Simulation summary

Calculations on monoclinic Mg1 O6 Te1 Zn2 (C2/c) with r2SCAN yield a number of 2p electrons per oxygen atom in filled states of 5.2 and a band center ε_2p − E_VBM of occupied O states of -2.49 eV.
With r2SCAN, we obtain for monoclinic Ba6 Ga2 O1 (P2_1/c) a number of 2p electrons per oxygen atom in filled states of 5.3 and a band center ε_2p − EF of occupied O states of -3.87 eV.
Calculations on orthorhombic Cu1 Ni3 (Imm2) with r2SCAN yield a number of 3d electrons per nickel atom in filled states of 8.8, a band center ε_3d − EF of occupied Ni states of -2.10 eV, a number of 3d electrons per copper atom in filled states of 9.8 and a band center ε_3d − EF of occupied Cu states of -2.99 eV.
With r2SCAN, we obtain for orthorhombic Ni1 P1 Y2 (Amm2) a number of 4d electrons per yttrium atom in filled states of 2.1, a band center ε_4d − EF of occupied Y states of -2.44 eV, a number of 3d electrons per nickel atom in filled states of 8.9, a band center ε_3d − EF of occupied Ni states of -1.97 eV, a number of 3p electrons per phosphorus atom in filled states of 4.0 and a band center ε_3p − EF of occupied P states of -3.81 eV.
With r2SCAN, we obtain for Na2RhP2 (P4/mbm) a number of 4d electrons per rhodium atom in filled states of 8.4, a band center ε_4d − EF of occupied Rh states of -2.80 eV, a number of 3p electrons per phosphorus atom in filled states of 3.8 and a band center ε_3p − EF of occupied P states of -3.79 eV.
Calculations on Cs3VOF5 (I4mm) with r2SCAN+U yield a number of 5p electrons per cesium atom in filled states of 5.9, a band center ε_5p − E_VBM of occupied Cs states of -7.86 eV, a number of 3d electrons per vanadium atom in filled states of 2.9, a band center ε_3d − E_VBM of occupied V states of -3.33 eV, a number of 2p electrons per oxygen atom in filled states of 4.8 and a band center ε_2p − E_VBM of occupied O states of -2.95 eV.
With r2SCAN+rVV10, we obtain for monoclinic SOCl2 (thionyl chloride) (P2_1/c) a number of 3p electrons per sulfur atom in filled states of 2.4, a band center ε_3p − E_VBM of occupied S states of -4.98 eV, a number of 3p electrons per chlorine atom in filled states of 5.2, a band center ε_3p − E_VBM of occupied Cl states of -1.58 eV, a number of 2p electrons per oxygen atom in filled states of 4.7 and a band center ε_2p − E_VBM of occupied O states of -3.28 eV.
Calculations on cubic Hg1 Sc2 Tl1 (Fm-3m) with r2SCAN yield a number of 3d electrons per scandium atom in filled states of 1.9, a band center ε_3d − EF of occupied Sc states of -1.59 eV, a number of 5d electrons per mercury atom in filled states of 9.9, a band center ε_5d − EF of occupied Hg states of -7.87 eV, a number of 6s electrons per thallium atom in filled states of 1.5 and a band center ε_6s − EF of occupied Tl states of -7.30 eV.
With r2SCAN, we obtain for tetragonal Rh1 Ta1 Ti1 W1 (P4mm) a number of 4d electrons per rhodium atom in filled states of 8.3 and a band center ε_4d − EF of occupied Rh states of -3.40 eV.
Calculations on rhombohedral Ca2 Mg1 Pt3 (R-3m) with r2SCAN yield a number of 5d electrons per platinum atom in filled states of 9.3 and a band center ε_5d − EF of occupied Pt states of -3.20 eV.
With r2SCAN+rVV10, we obtain for orthorhombic C4H2F2N2O3 (P2_12_12_1) a number of 2p electrons per nitrogen atom in filled states of 3.9, a band center ε_2p − E_VBM of occupied N states of -5.98 eV, a number of 2p electrons per fluorine atom in filled states of 5.2 and a band center ε_2p − E_VBM of occupied F states of -5.13 eV.
With r2SCAN+rVV10, we obtain for monoclinic Bi3 Cr1 Se6 (P2_1/m) a number of 6s electrons per bismuth atom in filled states of 1.9, a band center ε_6s − E_VBM of occupied Bi states of -10.81 eV, a number of 6p electrons per bismuth atom in filled states of 2.3, a number of 3d electrons per chromium atom in filled states of 4.7, a band center ε_3d − E_VBM of occupied Cr states of -2.33 eV and a number of 4p electrons per selenium atom in filled states of 4.6.